Computed values

Task: estimate the r2SCAN with spin–orbit coupling result for scheelite-type AgTcO4 (I41/a).
Answer: intrinsic a-axis conductivity per unit relaxation time (σa/τ) at T = 900 K 0.00077 ×10¹⁸ per Ω m s and undoped conductivity σ along lattice vector c divided by scattering time τ at 900 K 0.00026 ×10¹⁸ per Ω m s

Task: estimate the r2SCAN with spin–orbit coupling result for ZnGaAlTe3Se (P1).
Answer: electrical conductivity per relaxation time σ/τ of the undoped material in its most conductive direction at 900 K 0.00053 ×10¹⁸ per Ω m s, σ/τ (no doping, second principal direction, T = 900 K) 0.00048 ×10¹⁸ per Ω m s and intrinsic conductivity per relaxation time σ/τ at 900 K along the least conductive axis 0.00026 ×10¹⁸ per Ω m s

Q: What does r2SCAN with spin–orbit coupling give for ScCuBaTe3 (Cmcm, #63) (remark: The undoped crystal's own electrons and holes change the coefficient by 10 μV/K or more up to 10¹⁹ per cm³ at 600 K and up to 10¹⁹ at 900 K, and the second set's often at heavier doping and lower temperature too. Those values hang on the gap, and on giving electrons and holes the same relaxation time. r2SCAN usually makes a gap too narrow. HSE06 gives these bands a gap of 0.60 eV)?
A: The undoped conductivity σ along lattice vector c divided by scattering time τ at 300 K is 0.0079 ×10¹⁸ per Ω m s, the undoped conductivity σ along lattice vector c divided by scattering time τ at 600 K is 0.23 ×10¹⁸ per Ω m s and the undoped conductivity σ along lattice vector c divided by scattering time τ at 900 K is 0.89 ×10¹⁸ per Ω m s.

Task: estimate the r2SCAN with spin–orbit coupling result for Ta2ZnN4 (Fd-3m, #227) (remark: The undoped crystal's own electrons and holes change the coefficient by 10 μV/K or more up to 10¹⁸ per cm³ at 600 K and up to 10¹⁹ at 900 K, and the second set's often at heavier doping and lower temperature too. Those values, of which some even have their sign reversed, hang on the gap, and on giving electrons and holes the same relaxation time. r2SCAN usually makes a gap too narrow. HSE06 gives these bands a gap of 1.10 eV).
Answer: undoped electrical conductivity over relaxation time at 300 K 3.8e-05 ×10¹⁸ per Ω m s, undoped electrical conductivity over relaxation time at 600 K 0.024 ×10¹⁸ per Ω m s and undoped electrical conductivity over relaxation time at 900 K 0.29 ×10¹⁸ per Ω m s

Task: estimate the r2SCAN with spin–orbit coupling result for LaP2 (Cc, #9) (remark: The undoped crystal's own electrons and holes change the coefficient by 10 μV/K or more up to 10¹⁸ per cm³ at 600 K and up to 10¹⁹ at 900 K, and the second set's often at heavier doping and lower temperature too. Those values, of which some even have their sign reversed, hang on the gap, and on giving electrons and holes the same relaxation time. r2SCAN usually makes a gap too narrow. HSE06 gives these bands a gap of 1.02 eV).
Answer: electrical conductivity per relaxation time σ/τ of the undoped material in its most conductive direction at 600 K 0.0038 ×10¹⁸ per Ω m s, electrical conductivity per relaxation time σ/τ of the undoped material in its most conductive direction at 900 K 0.077 ×10¹⁸ per Ω m s, σ/τ (no doping, second principal direction, T = 600 K) 0.0033 ×10¹⁸ per Ω m s, σ/τ (no doping, second principal direction, T = 900 K) 0.069 ×10¹⁸ per Ω m s, intrinsic conductivity per relaxation time σ/τ at 600 K along the least conductive axis 0.0021 ×10¹⁸ per Ω m s and intrinsic conductivity per relaxation time σ/τ at 900 K along the least conductive axis 0.043 ×10¹⁸ per Ω m s

Task: estimate the r2SCAN with spin–orbit coupling result for BiSeI (Pnma) (remark: The undoped crystal's own electrons and holes change the coefficient by 10 μV/K or more up to 10¹⁸ per cm³ at 900 K, and the second set's often at heavier doping and lower temperature too. Those values hang on the gap, and on giving electrons and holes the same relaxation time. r2SCAN usually makes a gap too narrow. HSE06 gives these bands a gap of 1.39 eV).
Answer: undoped electrical conductivity over relaxation time at 600 K 0.00033 ×10¹⁸ per Ω m s and undoped electrical conductivity over relaxation time at 900 K 0.018 ×10¹⁸ per Ω m s

Task: estimate the HSE06 with spin–orbit coupling result for NaCdSb (Pnma).
Answer: undoped conductivity σ along lattice vector c divided by scattering time τ at 300 K 0.00032 ×10¹⁸ per Ω m s, undoped conductivity σ along lattice vector c divided by scattering time τ at 600 K 0.074 ×10¹⁸ per Ω m s and undoped conductivity σ along lattice vector c divided by scattering time τ at 900 K 0.60 ×10¹⁸ per Ω m s

Task: estimate the HSE06 with spin–orbit coupling result for ordered W0.75Mo0.25Se1.5S0.5 (P3m1, #156).
Answer: intrinsic a-axis conductivity per unit relaxation time (σa/τ) at T = 600 K 0.0044 ×10¹⁸ per Ω m s and intrinsic a-axis conductivity per unit relaxation time (σa/τ) at T = 900 K 0.086 ×10¹⁸ per Ω m s

Q: What does HSE06 with spin–orbit coupling give for ordered CuGaTe0.5S1.5 (C2, #5)?
A: The electrical conductivity per relaxation time σ/τ of the undoped material in its most conductive direction at 900 K is 0.00011 ×10¹⁸ per Ω m s, the σ/τ (no doping, second principal direction, T = 900 K) is 0.00010 ×10¹⁸ per Ω m s and the intrinsic conductivity per relaxation time σ/τ at 900 K along the least conductive axis is 9.8e-05 ×10¹⁸ per Ω m s.

Task: estimate the HSE06 with spin–orbit coupling result for Hf2TlC (P63/mmc).
Answer: undoped electrical conductivity over relaxation time at 300 K 360 ×10¹⁸ per Ω m s, undoped electrical conductivity over relaxation time at 600 K 360 ×10¹⁸ per Ω m s and undoped electrical conductivity over relaxation time at 900 K 370 ×10¹⁸ per Ω m s

Task: estimate the HSE06 with spin–orbit coupling result for rhombohedral Sb2Se3.
Answer: intrinsic a-axis conductivity per unit relaxation time (σa/τ) at T = 300 K 0.014 ×10¹⁸ per Ω m s, intrinsic a-axis conductivity per unit relaxation time (σa/τ) at T = 600 K 0.27 ×10¹⁸ per Ω m s, intrinsic a-axis conductivity per unit relaxation time (σa/τ) at T = 900 K 1.1 ×10¹⁸ per Ω m s, undoped conductivity σ along lattice vector c divided by scattering time τ at 300 K 0.0091 ×10¹⁸ per Ω m s, undoped conductivity σ along lattice vector c divided by scattering time τ at 600 K 0.14 ×10¹⁸ per Ω m s and undoped conductivity σ along lattice vector c divided by scattering time τ at 900 K 0.50 ×10¹⁸ per Ω m s

Q: What does r2SCAN with spin–orbit coupling give for ordered Mg0.25Cd0.75O (Cmmm, #65) (remark: The undoped crystal's own electrons and holes change the coefficient by 10 μV/K or more up to 10¹⁸ per cm³ at 600 K and up to 10¹⁹ at 900 K, and the second set's often at heavier doping and lower temperature too. Those values, of which some even have their sign reversed, hang on the gap, and on giving electrons and holes the same relaxation time. r2SCAN usually makes a gap too narrow. HSE06 gives these bands a gap of 1.33 eV)?
A: The intrinsic a-axis conductivity per unit relaxation time (σa/τ) at T = 300 K is 0.00013 ×10¹⁸ per Ω m s, the intrinsic a-axis conductivity per unit relaxation time (σa/τ) at T = 600 K is 0.064 ×10¹⁸ per Ω m s, the intrinsic a-axis conductivity per unit relaxation time (σa/τ) at T = 900 K is 0.61 ×10¹⁸ per Ω m s, the intrinsic σ/τ along b at 300 K is 0.00016 ×10¹⁸ per Ω m s, the intrinsic σ/τ along b at 600 K is 0.069 ×10¹⁸ per Ω m s and the intrinsic σ/τ along b at 900 K is 0.63 ×10¹⁸ per Ω m s.